Lu₂CuPS₂ (No. 5) / r²SCAN / bulk modulus: 76 GPa